MAX-phase GaTa2C was studied in PBEsol+SOC, where its superconducting temperature at other mu star (0.10) equals 0.98 K and its superconducting temperature at other mu star (0.16) equals 0.18 K.